According to r²SCAN+rVV10 with HSE06 band edges, tetragonal HfO2(001) on a monoclinic Y2GeO5(110) substrate has a VBO (HfO2 − Y2GeO5) of -0.658 eV and a CBO (HfO2 − Y2GeO5) of -0.215 eV.
At the r²SCAN level, cubic Hf2NiS4 in Fd-3m shows a plasmonic quality factor −ε1/ε2 at 633 nm of 0.08, a solar absorptivity of the opaque material of 57 %, a daylight transmittance of a 10 nm film of 56 % and a mean interband ε″ (800–2500 nm) of 21.
At the r²SCAN level, triclinic Au5Er2F21 in P-1 shows a shortest Au–F bond length of 1.90 angstrom and a shortest Er–F bond length of 2.12 angstrom.
At the r²SCAN+rVV10 level, monoclinic KSe4SrTa in P2_1/m shows an E_above_hull of 0.0 meV per atom, a cohesive energy of 4.62 eV/atom, a ρ_calc of 4.76 g/cm^3 and a ΔEf with SOC of -1.470 eV/atom.
According to HSE06 with spin–orbit coupling, monoclinic Ba2Mg2P3 in C2/m has a σ/τ (undoped, 600 K) of 0.00094 ×10¹⁸ per Ω m s and a σ/τ (undoped, 900 K) of 0.030 ×10¹⁸ per Ω m s.
At the MACE-MPA-0 (machine-learned potential) level, LaPtZn2 in R3m shows a V/N of 21.5 A^3/atom.
According to r²SCAN+U, trigonal GeNiO6Te in P-31c (300 K) has a cubic force at classical thermal amplitudes (% of harmonic) of 11, a percentage contribution of four-phonon processes to the scattering of heat-carrying phonons of 5 and a Wigner coherence term as a percentage of total κL of 2.
At the HSE06 level, orthorhombic Na2O8PWYb in Ibca shows a computed energy band gap of 5.00 eV.
According to r²SCAN, tetragonal GaHf4P in I422 has a mean interband ε″ (800–2500 nm) of 26.
At the r²SCAN level, a neutral sulfur vacancy (V_S) in tetragonal GeSY2 in I4_1/amd (S-rich regime) shows a ΔEf of 5.13 eV.
According to PET-OMat-S (machine-learned potential), tetragonal CoCu3Ni in I4mm has a bulk modulus of 161 GPa.
According to r²SCAN with spin–orbit coupling, electrons in Bi2TeS2 in R3m (remark: The undoped crystal's own electrons and holes change the coefficient by 10 μV/K or more up to 10¹⁹ per cm³ at 600 K and up to 10¹⁹ at 900 K, and the second set's often at heavier doping and lower temperature too. Those values hang on the gap, and on giving electrons and holes the same relaxation time. r2SCAN usually makes a gap too narrow. HSE06 gives these bands a gap of 0.31 eV) has a peak thermoelectric power factor per relaxation time at 300 K of 2.2 ×10¹⁰ W/(m K² s), a peak thermoelectric power factor per relaxation time at 600 K of 7.0 ×10¹⁰ W/(m K² s) and a peak thermoelectric power factor per relaxation time at 900 K of 13 ×10¹⁰ W/(m K² s).
According to r²SCAN with HSE06 band edges, a calcium vacancy (V_Ca) in monoclinic Ca6K2O15Si4 in P2/c (Wyck. 2e, frac. coords [0, 0.7, 0.25]) (remark: further charges may be stable) has an emission linewidth at 300 K for electron capture by the -1 charge state of 0.78 eV.
According to PBEsol, a (10-10)-oriented hexagonal C3Mo2W2 surface in P6_3/mmc has an electron work function of 4.96 eV.
According to r²SCAN+rVV10, rhombohedral La5Se8Y3 in R-3m has a mean interband ε″ (800–2500 nm) of 4.2.
At the r²SCAN level, CuV4S8 in F-43m shows a real part of the dielectric function at 633 nm of 5.1 and an ε″(633 nm) of 11.
At the r²SCAN level, tetragonal Al8Ni4Sc in I4/mmm shows a mean interband ε″ (800–2500 nm) of 41.
At the r²SCAN+rVV10 level, orthorhombic K2MnS3 in Cmcm shows a Mn NQCC (absolute value) of 14.2 MHz and a highest NQR transition frequency for Mn of 4.27 MHz.
According to r²SCAN+rVV10, cubic NiAl(110)/perovskite YScO3(001) has a shortest interfacial contact distance of 1.83 angstrom and a dipole-induced potential shift at the interface of 1.41 eV.
At the r²SCAN level, monoclinic CrO6RuSr2 in C2/m shows a Curie temperature TC of 541 K, a magnetic transition temperature from mean-field theory (MFT) of 763 K, a paramagnetic Curie temperature θp of -823 K and a width of the magnon spectrum of 154 meV.
According to r²SCAN, ZnSc9N10 in P4/m has a ρ_calc of 4.49 g/cm^3, a decomposition energy (negative if stable) of 78 meV per atom, a cohesive energy of 6.17 eV/atom and a DOS at EF of 0.20 per eV per atom.
At the r²SCAN+D3(BJ) level, trigonal ordered Ta0.5Nb0.5PtSe3Te in P3m1 (SL with (m, n) = (2, 2)) shows a V/N of 23.3 A^3/atom.
According to r²SCAN+SOC, trigonal As6C6Mn2Ru in P-31m has a largest atomic spin magnetic moment of 4.242 Bohr magnetons and a maximum on-site orbital magnetic moment (absolute value) of 0.009 Bohr magnetons.
According to phonons alone in r²SCAN, at 300 K, Pd2Zn in Pnma has an electron mean free path λ at 300 K (r2SCAN, with any SOC correction) of 31.9 nm and a resistivity due to electron-phonon scattering at 300 K of 5.95 μΩ cm.
According to r²SCAN, tetragonal Ba2CuGa4Pd3 in P-4m2 has an ε2 at 3 eV excluding the intraband (Drude) term of 5.6 and an ε2 at 5 eV excluding the intraband (Drude) term of 4.9.
At the rMGGAC level, orthorhombic Te in Cmmm shows a DOS within ~0.4 eV of EF of 0.578 states/eV per atom.
At the r²SCAN level, a (100)-oriented tetragonal Ca4InO5 surface in I4/m (outermost layer half a layer of InO, subsurface CaO) shows an electron work function of 2.58 eV.
According to r²SCAN shifted to the HSE06 gap, hexagonal GaO3Sc in P6_3/mmc has a static refractive index n(0) of 1.95, a high-frequency dielectric constant ε∞ of 3.80, a refractive index at a wavelength of 589 nm of 1.98, a double refraction at long wavelengths of 0.051, a birefringence at 589 nm of 0.050 and a Vd of 40.
At the r²SCAN level, hexagonal Ba3O9Te2 in P6_3/mmc shows a position of the strongest infrared absorption band of 700 cm⁻¹, a band strength A of the most intense IR absorption of 2060 km/mol, an IR intensity summed over all modes of 7758 km/mol and a maximum polar LO phonon wavenumber of 759 cm⁻¹.
According to r²SCAN, Hf3NiPd3As4 in Pm (at 300 K) (remark: metallic, and in good metals electrons carry most of the heat; the lattice part leaves out scattering by electrons, so may be too high) has a lattice thermal conductivity along the a axis of 2.2 W m-1 K-1, a phonon thermal conductivity along b of 3.3 W m-1 K-1 and a lattice thermal conductivity along the c axis of 3.0 W m-1 K-1.
At the isotropic Eliashberg theory in r²SCAN level, Ru4Rh5 in I4/mmm shows a superconducting critical temperature Tc from the isotropic Eliashberg equations of 1.1 K.
According to PBEsol, Be5Fe in F-43m (+3% uniaxial strain along [001], other dimensions held) has a DOS within ~0.2 eV of EF of 0.550 states/eV per atom, a DOS spin polarization near EF of -60.95 %, a largest atomic spin magnetic moment of 1.344 Bohr magnetons, a magnetocrystalline anisotropy energy E_MCA (positive favors an easy axis) of 0.012 meV per atom, a MAE density (easy axis if positive) of 0.227 MJ/m³ and an orbital magnetic moment μL of the most magnetic species of 0.109 Bohr magnetons.